Calculated properties

crystal & space group & theory & average distance from K to its 6 nearest neighbors [Å] & average distance from Rb to its 6 nearest neighbors [Å] \\
\hline
At6Cs2K3Rb & Cm, #8 & HSE06 & 3.707 & 3.791 \\